Compound; Space group; Theory; Result
MoN2Ti; P-3m1, no. 164; PET-MAD-S 1.6 (machine-learned potential); unit-cell volume (4 atoms) 39.59 Å³
O8PbSc4Sr; P-31m, no. 162; SCAN+rVV10; "cell volume V 228.9 Å³; number of formula units Z 1"
Cu2RhAl3; P4/mmm; PBEsol; "cell volume V 77.97 Å³; number of atoms in the cell 6"
Mo2NiP4V; P-3m1, no. 164; r2SCAN; "volume of the conventional unit cell 110.0 Å³; number of atoms in the cell 8"
N4Ta2Zr; Cmcm, no. 63; r2SCAN; "volume of the unit cell 313.0 Å³; number of atoms in the cell 28; volume per atom 11.18 Å³"
MoNSn; P-1, no. 2; r²SCAN+rVV10; "volume of the conventional unit cell 1399 Å³; number of atoms in the cell 72"
IrOs3Sc2TaZr; Pmm2, no. 25; r2SCAN; cell volume (Z = 1) 132.6 Å³
GeO6Pb2Zr; Amm2, no. 38; MACE-MPA-0 (machine-learned potential); volume of the conventional unit cell (20 atoms) 291.2 Å³
CdHg2S6Zn3; P3m1, no. 156; Stillinger-Weber (force field); unit cell volume (12 atoms) 267.3 Å³
LiAlSe2; I-42d; r2SCAN; "unit-cell volume 371.4 Å³; number of formula units Z 4"
PdZn2; P-3m1; r2SCAN; conventional cell volume (Z = 1) 43.35 Å³
Li2O6TiW; P4/mmm, no. 123; r2SCAN; "volume of the conventional unit cell 113.4 Å³; number of formula units Z 1"
Cu3Pt4Si; I4/mmm, no. 139; r2SCAN; "unit cell volume 214.7 Å³; number of atoms in the cell 16; volume per atom 13.42 Å³"
Sc10MnRu; P-1; HSE06; conventional cell volume (12 atoms) 268.1 Å³
TiCrSi; P4/nmm; r2SCAN; "unit cell volume (Z = 2) 86.46 Å³; volume per atom 14.41 Å³"
Li3Ni5O10; P1, no. 1; r²SCAN+U; "unit cell volume 165.4 Å³; number of atoms in the cell 18; volume per atom 9.190 Å³"